Computed values

MgAgCd2Te4 in Ama2 by PET-MAD-S 1.6 (machine-learned potential) => unit cell volume 1080 Å³, number of formula units Z 4